Computed values

| compound | method | cell volume [Å³] | number of formula units Z | volume per atom [Å³] |
|---|---|---|---|---|
| fluorite-type PtGa₂ | PBE | 217.3 | 4 | 18.11 |